Simulation summary

r2SCAN run on RbCrVS3 (P2_1/m, No. 11) finished: energy above the convex hull = 41 meV atom⁻¹, atomisation energy per atom = 4.17 eV/atom, calculated density = 3.62 g/cc
r2SCAN run on NbV2C (Cmcm, No. 63) finished: zz component of the Nb electric-field-gradient tensor in its principal axis system = -5.98 ×10²¹ V/m², ηQ(Nb) = 0.56, magnitude of CQ(Nb) = 46.3 MHz, position of the highest-frequency peak in the niobium NQR spectrum = 7.51 MHz, zz component of the V electric-field-gradient tensor in its principal axis system = 1.84 ×10²¹ V/m², ηQ(V) = 0.84
HSE06 run on cuprous oxide (Pn-3m, No. 224), chlorine–chlorine defect pair (Cl_{O}–Cl_{O}) (remark: shallow levels aren't counted) finished: highest stable q = 2 e, most negative stable charge state = -2 e
r2SCAN run on ScNbFe2 (Fm-3m) finished: D(EF) = 0.62 per eV per atom
r2SCAN run on CaAuIn5 (P4/mmm, No. 123) finished: ρ × λ (worst axis) = 16.6 ×10⁻¹⁶ Ω m²
G₀W₀@HSE06 run on Cs3Cd2VS6 (C2/c, No. 15), start: HSE06 finished: lowest direct QP gap from one-shot GW starting from HSE06 = 2.70 eV, minimum direct gap minus fundamental gap (G0W0 on HSE06) = 0.00 eV
r2SCAN run on CrRh (Pmma, No. 51) finished: ε″ (interband, 3 eV) = 22, ε″ (interband, 5 eV) = 8.5
AM05 run on CrIn4 (Im-3m, No. 229) finished: wavenumber of the lowest-lying optical phonon at the Brillouin zone centre (negative if imaginary) = 29.05 cm⁻¹
DD-RSH-CAM run on Dy3CuGeSe7 (P6_3, No. 173), copper vacancy (V_{Cu}) (remark: further charges may be stable; 4f levels left out) finished: charge-state transition level (1+/0) referenced to the VBM = 0.39 eV, charge-state transition level (1+/0) under the CBM = 1.89 eV, charge-state transition level (0/1-) referenced to the VBM = 0.39 eV, charge-state transition level (0/1-) under the CBM = 1.89 eV
HSE06 run on Sr6YGa(BO3)6 (R-3) finished: formation enthalpy = -2.91 eV/atom
r²SCAN, against HSE06's band edges run on layered perovskite lanthanum dititanate (P2_1, No. 4), oxygen self-interstitial (O_{i}) finished: donor transition level below the conduction band minimum = 3.44 eV, energy of the defect's acceptor level (E_VBM = 0) = 2.52 eV, trap depth of the deepest defect level, relative to the nearest band edge = 1.97 eV
r²SCAN + SOC run on GaGeAsS (P3m1) (remark: The undoped crystal's own electrons and holes change the coefficient by 10 μV/K or more up to 10¹⁸ per cm³ at 900 K, and the second set's often at heavier doping and lower temperature too. Those values hang on the gap, and on giving electrons and holes the same relaxation time. r2SCAN usually makes a gap too narrow. HSE06 gives these bands a gap of 1.50 eV) finished: intrinsic electrical conductivity in the a direction divided by the relaxation time at 600 K = 0.00011 ×10¹⁸ per Ω m s, intrinsic electrical conductivity in the a direction divided by the relaxation time at 900 K = 0.0085 ×10¹⁸ per Ω m s, c-axis electrical conductivity per relaxation time σ/τ of the undoped material at 600 K = 0.00023 ×10¹⁸ per Ω m s, c-axis electrical conductivity per relaxation time σ/τ of the undoped material at 900 K = 0.017 ×10¹⁸ per Ω m s
HSE06 run on Bi2NiGaO6 (R3) finished: calculated Eg = 1.03 eV
r2SCAN run on Ca2ZrSnO6 (R3) finished: bulk modulus K = 160 GPa
r2SCAN run on HgIn2S4 (Fd-3m) finished: Hg root mean square displacement (1D RMSD) at 298 K = 0.139 Å, In root mean square displacement (1D RMSD) at 298 K = 0.114 Å, S root mean square displacement (1D RMSD) at 298 K = 0.102 Å
r2SCAN run on La2NiN (Cmcm, No. 63) finished: ħω_p (intraband, unscreened) = 3.42 eV, smallest principal value of unscreened ħω_p = 1.62 eV, lowest bulk plasmon energy = 10.94 eV, solar absorptance of an opaque sample = 49 %, luminous transmittance of a 10 nm thick film = 32 %, hyperbolic bandwidth = 0.00 eV